Calculated properties

## In<sub>2</sub>AlN<sub>3</sub> (space group Cmc2<sub>1</sub>)
derived from HSE06 and from an estimate of the branch point (r²SCAN+rVV10) results
shifted branch point energy E<sub>BP</sub> above the conduction band edge: 0.136 eV